Computed values

r2SCAN with HSE06 band edges gives Co_Li in AlLiK2P2 [Ibam, No. 72] (in the growth that favours it most) (remark: further charges may be stable) a formation energy with Fermi level in mid gap of 1.09 eV.

HSE gives In_Ge in Ni5GeSi [P4/mmm, No. 123] (1 in 4) a density of states within about 0.4 eV of the Fermi level of 0.254 states/eV per atom.

HSE06 with spin–orbit coupling predicts that electrons in Pt2Li5H9 [I4/mcm, No. 140] has a Seebeck coefficient at 600 K (doping 1e+18 per cm³) of -474 μV/K, a Seebeck coefficient at 600 K (doping 1e+19 per cm³) of -280 μV/K and a Seebeck coefficient at 600 K (doping 1e+20 per cm³) of -110 μV/K.

r²SCAN predicts that Rh5IrGa6 [Immm] has a states at the Fermi level of 0.36 per eV per atom.

G0W0 from r2SCAN, before the exciton gives barium tellurite [P21/m, No. 11] a calculated band gap by G0W0, before the exciton of 4.78 eV.

r2SCAN+rVV10 with HSE06 band edges gives Mo0.75W0.25S2 on ZrS2 an electron barrier from the lower sheet into the upper of 0.868 eV.

r2SCAN shifted to the HSE06 gap with spin–orbit coupling predicts that Bi2Ge2O7 [C2/m] has an onset of direct absorption at 1 per μm of 3.77 eV, a calculated onset above band gap of 0.98 eV, an onset of direct absorption at 10 per μm of 4.21 eV, a direct absorption at 589 nm of 0.00 per μm and an efficiency of an ideal solar cell 0.5 μm thick by direct absorption of 1.3 %.

r²SCAN gives BiRb2F5 [Pnma, No. 62] an electrons per atom (filled shells, F 2p) of 5.7 and a band centre from the valence band top (filled shells, F 2p) of -2.44 eV.